We ran r²SCAN on the Ti-Ta-Ru compound Ti4TaRu [C2/m] and found that its DOS at EF with SOC is 1.10 per eV per atom and its spin-orbit-corrected cohesive energy E_coh is 5.63 eV atom⁻¹.